Compound  Symmetry  Case  Theory  Result
Zr-Au compound ZrAu4  Pnma  Vac_Au⁰ center, 4c position, (x, y, z) = (0.18, 0.25, 0.7), gold-rich environment  r2SCAN  formation energy before geometry optimization 0.75 eV; change in net magnetisation 0.0 μ_B
Ba3CrN3 (barium chromium nitride)  P63/m  Vac_Cr⁰ center, Cr-rich  r2SCAN  formation energy before geometry optimization 8.03 eV